Computed values

- C8H5BF3IO4 [P-1]: r2SCAN+rVV10 hole mass (at 8° from [1−10]) 2.2 m_e, hole mass (at 9° from [110]) 4.0 m_e
- AgF₆KNi₂ [P4/mmm]: r2SCAN+U hole mass (in the ab plane) 3.4 m_e
- Br₅Cs₂FTc [I4mm]: r2SCAN+rVV10 hole mass (in the ab plane) 4.4 m_e, hole mass (along c) 3.9 m_e
- BiLi₄Se₈Y₃ [R3̄m]: DFT-r2SCAN hole mass (in the ab plane) 0.63 m_e, hole mass (along c) 1.1 m_e
- In₂K₂MnO₆ [C2/m]: r2SCAN+U hole mass (along b) 1.7 m_e, hole mass (at 20° from the normal to the bc plane) 8.5 m_e, hole mass (at 13° from [10−1]) 17 m_e
- C₁₅H₉BrCrO₃ [P1̄]: r2SCAN+rVV10 hole mass (at 13° from the normal to the bc plane) 38 m_e
- Ca₄Nb₂O₉ [P1̄]: DFT-r2SCAN hole mass (at 3° from a) 4.0 m_e, hole mass (at 20° from b) 35 m_e
- K2BaMnV2O8 [P-3m1]: r2SCAN+U hole mass (in the ab plane) 18 m_e